BaMoF₆ (P1̄) / r²SCAN+U / C11 78.7 GPa / C12 28.4 GPa / C13 29.8 GPa / C22 63.2 GPa / C23 33.2 GPa / C33 67.3 GPa
Au₂InGaTe₄ (I4̄) / r²SCAN+rVV10 / average Bader charge of Au -0.25 e / average Bader charge of In 0.80 e / average Bader charge of Ga 0.67 e / average Bader charge of Te -0.24 e
bixbyite In₂O₃ (Ia3̄), (1 1 0) surface plane, In-terminated, with 3 O beneath, from the bulk band edges / DFT (r2SCAN) / surface ionization potential 6.3 eV; vs measured: In2O3 (Ia-3): surface ionisation energy = 8.15 eV
Sr₄MgO₅ (I4/mmm) / DFT (PBEsol) / calculated bandgap energy 3.1 eV
Li₃La₂V₄O₁₂ (P4₂/mmc), double counting: following, bands: pbesol, kelvin: 600 / PBEsol+DMFT at 600 K, paramagnetic / calculated paramagnetic-phase band gap from dynamical mean-field theory 0.0 eV / m*/m_band (DMFT) 1.93 / Sommerfeld coefficient γ per formula unit from DMFT 50.3 mJ/(mol K²) / maximum single-axis long-lived local moment of the paramagnetic phase from DMFT 0.64 Bohr magnetons / largest unscreened (instantaneous) local moment along one axis within DMFT 1.65 Bohr magnetons
InS (Pnnm), conduction-band electrons / HSE06+SOC / thermopower at 300 K for a doping level of 1e+18 cm⁻³ -435 μV K⁻¹ / thermopower at 300 K for a doping level of 1e+19 cm⁻³ -242 μV K⁻¹ / thermopower at 300 K for a doping level of 1e+20 cm⁻³ -88 μV K⁻¹
Al₂WSi₂O₃N₄ (P3m1) / DFT (r2SCAN) / net magnetic moment μ 0.0 Bohr magnetons per atom
BaGa₂O₄ (Cc) / DFT (r2SCAN) / C46 -4.8 GPa
Rb₃TcO₄ (I4̄2m) / SG4 / electron band mass 1.54 m0
Y₃Ga (Immm) / DFT (r2SCAN) / CIE L* 78 / a* coordinate in CIELAB color space -2 / yellowness (b*) 1 / colour coordinate C* (CIELAB) 3
BaSnWO₆ (P312), in the BaPtWO₆ lattice / DFT (r2SCAN) / ε(0) 15
F-43m BN(100) on Fm-3m CaSe(100) / r²SCAN+rVV10 with HSE06 band edges / hole barrier from BN into CaSe -0.61 eV / electron barrier from CaSe into BN 2.33 eV
Ba3Y3ScTe8 (R-3m) / r²SCAN+rVV10 / ħω_p (intraband, unscreened) 2.69 eV / smallest principal Drude plasma energy ħω_p 2.53 eV / lowest plasmon energy 1.09 eV / energy width of the transparent range above the plasmon 1.25 eV / percentage of solar radiation absorbed by an opaque slab 73 % / fraction of daylight transmitted by a 10-nm-thick film 78 %
Zr₂SeS₃ (C2/m), N dopant on a Se site, optimal growth conditions for forming the defect / r²SCAN+rVV10 with HSE06 band edges / ΔE_f(q = 0) with the Fermi energy at the VBM 1.76 eV / ΔE_f(q = -1) with the Fermi energy at the VBM 1.77 eV
KNaPdSe₂ (Cmc2₁), Fe dopant on a Pd site, 1 of 6 replaced / hybrid DFT (HSE06) (remark: doubtful: it includes the strain energy of another functional's geometry) / substitutional energy 0.2 eV
Ba4Sb2N (I4/mmm) / r²SCAN+rVV10 / product of resistivity and electron mean free path along the least favourable axis 239 ×10⁻¹⁶ Ω m² / spin polarization P of the electric current -72 %